Simulation summary

Calculations on Ba3PdPt in C2/m with r²SCAN yield an optical reflectivity R at 450 nm of 34 %, an optical reflectivity R at 550 nm of 37 %, an optical reflectivity R at 633 nm of 37 % and an optical reflectivity R at 650 nm of 38 %. With r²SCAN, we obtain for Ba2AuZn3Ga4 in P-4m2 an optical reflectivity R at 450 nm of 52 %, an optical reflectivity R at 550 nm of 55 %, an optical reflectivity R at 633 nm of 58 % and an optical reflectivity R at 650 nm of 60 %. With r²SCAN, we obtain for HfZr4 in Imma an optical reflectivity R at 450 nm of 55 %, an optical reflectivity R at 550 nm of 55 %, an optical reflectivity R at 633 nm of 58 % and an optical reflectivity R at 650 nm of 58 %. With r2SCAN+rVV10, we obtain for LaHf4Se8 in R-3m an optical reflectivity R at 450 nm of 38 %, an optical reflectivity R at 550 nm of 35 %, an optical reflectivity R at 633 nm of 25 % and an optical reflectivity R at 650 nm of 23 %. With r2SCAN+rVV10, we obtain for Y3SnTe2 in Immm an optical reflectivity R at 450 nm of 35 %, an optical reflectivity R at 550 nm of 36 %, an optical reflectivity R at 633 nm of 37 % and an optical reflectivity R at 650 nm of 37 %. Calculations on LaAl4 in I4/mmm with r²SCAN yield an optical reflectivity R at 450 nm of 63 %, an optical reflectivity R at 550 nm of 58 %, an optical reflectivity R at 633 nm of 60 % and an optical reflectivity R at 650 nm of 59 %. With r²SCAN, we obtain for Sc4RhPd2Zn in R-3m an optical reflectivity R at 450 nm of 29 %, an optical reflectivity R at 550 nm of 41 %, an optical reflectivity R at 633 nm of 50 % and an optical reflectivity R at 650 nm of 53 %. Calculations on La2MgSn8 in P4/mmm with r²SCAN yield an optical reflectivity R at 450 nm of 67 %, an optical reflectivity R at 550 nm of 71 %, an optical reflectivity R at 633 nm of 74 % and an optical reflectivity R at 650 nm of 75 %. Calculations on Mg2Ga9Al in P4/mmm with r²SCAN yield an optical reflectivity R at 450 nm of 91 %, an optical reflectivity R at 550 nm of 90 %, an optical reflectivity R at 633 nm of 91 % and an optical reflectivity R at 650 nm of 91 %. With r²SCAN, we obtain for LiMgPtSn in F-43m an optical reflectivity R at 450 nm of 37 %, an optical reflectivity R at 550 nm of 11 %, an optical reflectivity R at 633 nm of 54 % and an optical reflectivity R at 650 nm of 65 %. With r²SCAN, we obtain for Ca3Al11 in Immm an optical reflectivity R at 450 nm of 69 %, an optical reflectivity R at 550 nm of 64 %, an optical reflectivity R at 633 nm of 62 % and an optical reflectivity R at 650 nm of 62 %. With r²SCAN, we obtain for Y3Al3Ge2 in Cmcm an optical reflectivity R at 450 nm of 50 %, an optical reflectivity R at 550 nm of 51 %, an optical reflectivity R at 633 nm of 53 % and an optical reflectivity R at 650 nm of 52 %. Calculations on BaIrCu2 in R3m with r²SCAN yield an optical reflectivity R at 450 nm of 51 %, an optical reflectivity R at 550 nm of 51 %, an optical reflectivity R at 633 nm of 48 % and an optical reflectivity R at 650 nm of 49 %. Calculations on ZrTaMn4 in R3m with r²SCAN yield an optical reflectivity R at 450 nm of 53 %, an optical reflectivity R at 550 nm of 54 %, an optical reflectivity R at 633 nm of 56 % and an optical reflectivity R at 650 nm of 55 %. With r2SCAN+rVV10, we obtain for BiSnSe3 in P21/m an optical reflectivity R at 450 nm of 45 %, an optical reflectivity R at 550 nm of 39 %, an optical reflectivity R at 633 nm of 37 % and an optical reflectivity R at 650 nm of 37 %. With r²SCAN, we obtain for Zn6GaAl12 in R-3 an optical reflectivity R at 450 nm of 88 %, an optical reflectivity R at 550 nm of 86 %, an optical reflectivity R at 633 nm of 82 % and an optical reflectivity R at 650 nm of 81 %. Calculations on ZrGa2 in Imma with r²SCAN yield an optical reflectivity R at 450 nm of 54 %, an optical reflectivity R at 550 nm of 52 %, an optical reflectivity R at 633 nm of 54 % and an optical reflectivity R at 650 nm of 53 %. With r²SCAN, we obtain for Ta3Mn2Rh in P4/mmm an optical reflectivity R at 450 nm of 55 %, an optical reflectivity R at 550 nm of 55 %, an optical reflectivity R at 633 nm of 55 % and an optical reflectivity R at 650 nm of 55 %. With r²SCAN, we obtain for Zr3Ru2Si4 in C2/m an optical reflectivity R at 450 nm of 48 %, an optical reflectivity R at 550 nm of 50 %, an optical reflectivity R at 633 nm of 52 % and an optical reflectivity R at 650 nm of 53 %. Calculations on pyrochlore Bi2Ir2O7 with r²SCAN yield an optical reflectivity R at 450 nm of 22 %, an optical reflectivity R at 550 nm of 12 %, an optical reflectivity R at 633 nm of 9 % and an optical reflectivity R at 650 nm of 11 %. Calculations on La2IrAuC in P4/mmm with r²SCAN yield an optical reflectivity R at 450 nm of 46 %, an optical reflectivity R at 550 nm of 47 %, an optical reflectivity R at 633 nm of 51 % and an optical reflectivity R at 650 nm of 52 %. Calculations on Mo2Ni6Cu in P42/mnm with r²SCAN yield an optical reflectivity R at 450 nm of 67 %, an optical reflectivity R at 550 nm of 65 %, an optical reflectivity R at 633 nm of 62 % and an optical reflectivity R at 650 nm of 62 %. Calculations on Co3Be2Ge in P-3m1 with r²SCAN yield an optical reflectivity R at 450 nm of 52 %, an optical reflectivity R at 550 nm of 53 %, an optical reflectivity R at 633 nm of 57 % and an optical reflectivity R at 650 nm of 57 %. Calculations on Li2Ag2Al in C2/m with r²SCAN yield an optical reflectivity R at 450 nm of 77 %, an optical reflectivity R at 550 nm of 84 %, an optical reflectivity R at 633 nm of 84 % and an optical reflectivity R at 650 nm of 84 %.